DFT results

| Crystal | Symmetry | Theory | Result |
|---|---|---|---|
| PtLuH | P63/mmc, hexagonal | r²SCAN+rVV10 | unit-cell volume 90.24 Å³; number of formula units Z 2; volume per atom 15.04 Å³ |
| Ga2AlBSb3As | Pm, monoclinic | SevenNet-l3i5 (machine-learned potential) | unit cell volume 200.5 Å³; number of atoms in the cell 8 |
| InCs2H4F | P4/mmm, tetragonal | PBEsol | unit-cell volume (Z = 1) 175.3 Å³; volume per atom 21.91 Å³ |
| Zn5Se4Te | R3m, rhombohedral | PET-OMat-S (machine-learned potential) | cell volume (hexagonal axes) 743.7 Å³; number of formula units Z 3 |